Pt2AgAu5 (I4/mmm) / PET-OMAD-S (machine-learned potential) / volume of the conventional unit cell 260.9 Å³ / number of atoms in the cell 16
Sc2GaAlO6 (Cm, no. 8) / SevenNet-0+D3(BJ) (machine-learned potential) / cell volume V 221.0 Å³ / number of formula units Z 2
Na6PBi (R-3m) / SevenNet-0 (machine-learned potential) / unit cell volume (hexagonal axes) 608.0 Å³ / number of formula units Z 3 / volume per atom 25.33 Å³
KAuH2Cl8 (P-1, no. 2) / r2SCAN+rVV10 / volume of the unit cell (12 atoms) 289.6 Å³
CeNi2Cu2Al (Cmmm, no. 65) / r2SCAN / cell volume V 178.4 Å³ / number of formula units Z 2 / volume per atom 14.87 Å³
stannite Cu2HgSiTe4 (I-42m, no. 121) / r2SCAN / unit-cell volume 448.2 Å³ / number of formula units Z 2 / volume per atom 28.01 Å³
Pb4CdS3Se2 (R3m, no. 160) / PET-MAD-S 1.6 (machine-learned potential) / unit cell volume (hexagonal axes, Z = 3) 792.4 Å³
YScIrNi (F-43m, no. 216) / r2SCAN / unit cell volume 286.4 Å³ / number of formula units Z 4
Y3Fe2Ge7 (C2/m, no. 12) / r2SCAN / cell volume 895.2 Å³ / number of formula units Z 4
ZrNbSi2 (Pmmm) / PBE / volume of the conventional unit cell 68.03 Å³ / number of atoms in the cell 4
HgSnAsBi (R3m, no. 160) / PBE / volume of the conventional unit cell (hexagonal axes, Z = 3) 423.3 Å³
YBiIrO5 (Pnma, no. 62) / r2SCAN+rVV10 / unit cell volume 451.5 Å³ / number of formula units Z 4
KAcPH (P4/nmm, no. 129) / SevenNet-0 (machine-learned potential) / unit cell volume (8 atoms) 190.4 Å³ / volume per atom 23.80 Å³
Lu2SnTe (I-42d, no. 122) / PBEsol / conventional cell volume 611.3 Å³ / number of formula units Z 4
FeMoI5 (C2/m) / r2SCAN+U+rVV10 / cell volume V (Z = 4) 1061 Å³
ilmenite-type LiAsO3 / r2SCAN / cell volume (hexagonal axes) 288.6 Å³ / number of formula units Z 6